Tl2MoF5 in C2/c was studied in HSE06, where its site magnetic moment (max.) equals 1.71 Bohr magnetons, its saturation magnetisation μ_0M_s equals 0.00 T and its energy of the lowest non-ferromagnetic order relative to the ferromagnetic state equals -12 meV per magnetic atom.
Within r²SCAN, the iron cobalt silicide FeCoSi2 in #4 is found to have a site magnetic moment (max.) of 0.74 Bohr magnetons, a saturation magnetisation μ_0M_s of 0.28 T, an absolute spin polarisation at the Fermi level of 43 % and an energy of the lowest non-ferromagnetic order relative to the ferromagnetic state of 24 meV per magnetic atom.
Within HSE06, MgCo2O3 in Cmmm is found to have a site magnetic moment (max.) of 2.61 Bohr magnetons, a saturation magnetisation μ_0M_s of 0.00 T and an energy of the lowest non-ferromagnetic order relative to the ferromagnetic state of -75 meV per magnetic atom.
Within r²SCAN, Er2FeGa8 in P4/mmm (remark: 4f moments left out) is found to have a site magnetic moment (max.) of 2.00 Bohr magnetons, a saturation magnetisation μ_0M_s of 0.00 T, an absolute spin polarisation at the Fermi level of 0.00 % and an energy of the lowest non-ferromagnetic order relative to the ferromagnetic state of -169 meV per magnetic atom.
the copper iron gallium telluride Cu2FeGaTe4 in #121 was studied in r2SCAN+rVV10, where its site magnetic moment (max.) equals 3.46 Bohr magnetons, its saturation magnetisation μ_0M_s equals 0.00 T and its energy of the lowest non-ferromagnetic order relative to the ferromagnetic state equals -30 meV per magnetic atom.
Ni4Re2O11 in P321 was studied in r2SCAN+U+rVV10, where its site magnetic moment (max.) equals 1.62 Bohr magnetons, its saturation magnetisation μ_0M_s equals 0.00 T and its energy of the lowest non-ferromagnetic order relative to the ferromagnetic state equals -21 meV per magnetic atom.
the iron gallium germanide Fe5GaGe2 in #139 was studied in r²SCAN, where its site magnetic moment (max.) equals 2.80 Bohr magnetons, its saturation magnetisation μ_0M_s equals 1.52 T, its absolute spin polarisation at the Fermi level equals 40 % and its energy of the lowest non-ferromagnetic order relative to the ferromagnetic state equals 64 meV per magnetic atom.
Within r²SCAN, Cu3NaGe4O12 in #204 (remark: the magnetic order is undecided) is found to have a site magnetic moment (max.) of 0.47 Bohr magnetons, a saturation magnetisation μ_0M_s of 0.13 T, an absolute spin polarisation at the Fermi level of 100 % and an energy of the lowest non-ferromagnetic order relative to the ferromagnetic state of 1 meV per magnetic atom.